Simulation summary

* BiCl$_{6}$Tb in Amm2: r2SCAN+rVV10 formation energy per atom -1.98 eV atom⁻¹
* NZr$_{2}$ in P4$_{2}$/mnm: HSE06 volume per atom 15.9 Å³/atom
* AuPSr(100) in Cmc2$_{1}$, d$_{slab}$ = 12.0 Å: MS1 (remark: doubtful: it includes the strain energy of another functional's geometry) surface energy 0.37 J/m2
* BaCa$_{2}$Rh in Cmcm: r2SCAN average Bader volume per Ba atom 37.2 Å^3, average Bader volume per Ca atom 25.6 Å^3, average Bader volume per Rh atom 48.4 Å^3